Simulation summary

Compound & Symmetry & Functional & Result \\
\hline
KRbCO3 & C2/c & r²SCAN & volume of the conventional unit cell 393.4 Å³; number of formula units Z 4 \\
spinel magnesium gallate & Fd-3m & r²SCAN & volume of the conventional unit cell (56 atoms) 582.4 Å³ \\
SnGePt2O8 & Immm & SevenNet-0 (machine-learned potential) & volume of the conventional unit cell 274.4 Å³; number of formula units Z 2 \\
Cd3ZnSe4 & R-3m & GGA-PBEsol & volume of the conventional unit cell (hexagonal axes) 510.3 Å³; number of atoms in the cell 24 \\
ZrCl3 (zirconium trichloride) & P63/mcm & rev-vdW-DF2 & volume of the conventional unit cell 211.0 Å³; number of atoms in the cell 8 \\
HfZnN2 & I-42d & r2SCAN+D3(BJ) & volume of the conventional unit cell 212.8 Å³; number of formula units Z 4 \\
Al4PdNiRu4 & Amm2 & HISS & volume of the conventional unit cell (Z = 2) 261.0 Å³ \\
Fe6Si2N & I4/mmm & r²SCAN & volume of the conventional unit cell 196.4 Å³; number of atoms in the cell 18; volume per atom 10.91 Å³ \\
TaAgBaS4 & P21/m & r2SCAN+rVV10 & volume of the conventional unit cell (14 atoms) 358.5 Å³; volume per atom 25.61 Å³ \\
TaRhRuCu & F-43m & OFR2 & volume of the conventional unit cell (16 atoms) 225.0 Å³ \\
BeGeP2 & P-4m2 & r²SCAN & volume of the conventional unit cell 69.88 Å³; number of formula units Z 1 \\
Ni4PtPd2Fe & P4mm & r²SCAN & volume of the conventional unit cell 100.5 Å³; number of formula units Z 1 \\